Computed values

Q: What does r2SCAN+D4 give for orthorhombic La₂HPO₂ in Imm2?
A: The formation energy is -2.52 eV/atom.

Q: What does r2SCAN+rVV10 give for orthorhombic Ba₃Pd₂P₂ in Immm?
A: The absorption of a small sphere in water (400 to 700 nm) is 15 μm²/μm³ and the absorption of a small sphere in water (700 to 1350 nm) is 5.0 μm²/μm³.

Task: estimate the r2SCAN+U result for orthorhombic Mg₃NiO₄ in Pmmn.
Answer: density 4.02 g/cm³ and energy above competing phases 270 meV/atom

Task: estimate the r²SCAN result for tetragonal Sr₅SSe₄ in I4/mmm.
Answer: lattice constant a 4.406 Å and lattice constant c 31.13 Å

Task: estimate the r²SCAN result for tetragonal Pd₆SnTeS in I4mm.
Answer: mean Bader charge (Pd) -0.11 e, mean Bader charge (Sn) 0.89 e, mean Bader charge (Te) 0.22 e and mean Bader charge (S) -0.43 e

Q: What does r²SCAN give for cubic Hf₃Al₃N in Fd3̄m?
A: The quadrupole coupling size (N) is 0.172 MHz and the highest NQR line (N) is 0.129 MHz.

Q: What does r2SCAN+rVV10 shifted to the HSE06 gap give for K2Cd2Te2Se in C2/m?
A: The theoretical onset above band gap is 0.07 eV, the onset of direct absorption at 10 per μm is 2.74 eV, the direct absorption at 589 nm is 0.00 per μm and the efficiency of an ideal solar cell 0.5 μm thick by direct absorption is 15.2 %.

Q: What does r2SCAN+rVV10 give for Bi2MgTe4 in R-3m (at 300 K)?
A: The median speed (heat carriers along the best direction) is 0.98 km/s and the median lifetime (heat carriers along the best direction) is 12 ps.

Task: estimate the r²SCAN result for LuSn2 in Cmcm.
Answer: rms displacement along one axis at 298 K (Lu) 0.087 Å and rms displacement along one axis at 298 K (Sn) 0.095 Å

Task: estimate the PET-OMat-S (machine-learned potential) result for B2 ZnMn in Pm3̄m (with the lattice vectors of TaMn) (remark: without LO-TO splitting).
Answer: highest zone-center phonon 204 cm-1

Q: What does r²SCAN give for orthorhombic Ce₂GaAl₅ in Amm2?
A: The field gradient Vzz (Ga) is 1.32 ×10²¹ V/m², the field gradient's asymmetry (Ga) is 0.15, the quadrupole coupling size (Ga) is 5.44 MHz and the highest NQR line (Ga) is 2.73 MHz.

Q: What does r2SCAN+rVV10 give for C16H20CoN14S2 in P-1?
A: The nearest neighbours (C–H) is 1.08 Å, the nearest neighbours (C–N) is 1.18 Å, the nearest neighbours (C–S) is 1.62 Å and the nearest neighbours (Co–N) is 2.05 Å.

Q: What does r²SCAN give for TiGe2 in I4/mmm (on the lattice of WGe2)?
A: The lowest optical phonon at the zone centre (negative if imaginary) is 148.6 cm⁻¹.

Task: estimate the r2SCAN+rVV10 with HSE06 band edges result for the Sᵢ defect in monoclinic AcBi₃S₆ in P2₁/m (remark: further charges may be stable).
Answer: unpaired electrons (charge +4) 0.00, unpaired electrons (charge +3) 1, unpaired electrons (charge +2) 0.00, unpaired electrons (charge 0) 0.00 and unpaired electrons (charge -2) 0.00

Q: What does HSE06 give for the (V_Si–Al_Si) defect complex in 4H-silicon carbide (remark: Al_Si–v_Si can rearrange into a lower defect)?
A: The transition level above valence band (-2/-3) is 2.70 eV and the transition level below conduction band (-2/-3) is 0.44 eV.

Task: estimate the r2SCAN+rVV10 shifted to the HSE06 gap result for CsLiPaTe3 in P21/m.
Answer: refractive index at 589 nm (at 27° from a) 2.27, refractive index at 589 nm (at 52° from c) 2.50 and refractive index at 589 nm (at 28° from b) 2.51